Computed values

* manganese tribromide [P3̄1m, #162]: r2SCAN total spin moment per formula unit 1.0 μB
* BaFe3InO7 [P312]: r2SCAN total spin moment per formula unit 0.00 μB
* CdMnS₂ [Pmm2, #25]: AK13 (remark: not the ground state) total spin moment per formula unit 5.0 μB
* Ir₂GeSi [Fm3̄m, #225]: r2SCAN+D3(BJ) (remark: doubtful; another spin order may be lower) total spin moment per formula unit 1.21 μB
* Sc₆SiSe₅ [C2/m, #12]: r2SCAN total spin moment per formula unit 0.00 μB
* Gd₅Y₁₁O₂₄ [P1, #1]: r2SCAN total spin moment per formula unit 7.00 μB
* Gd3Zn11 [Immm]: r2SCAN total spin moment per formula unit 22.69 μB
* TlZnMoO₄(OH) [C2/m, #12]: r2SCAN+rVV10 total spin moment per formula unit 0.00 μB
* Hg8Cd7IrTe8Se8 [P1]: r2SCAN+rVV10 total spin moment per formula unit 0.00 μB
* RbMoO3F [P2/m]: LDA total spin moment per formula unit 0.00 μB
* ScAlCO [R-3m]: HSE06 total spin moment per formula unit 0.00 μB
* CoNiCu₃Al₅ [P4mm, #99]: LDA total spin moment per formula unit 0.46 μB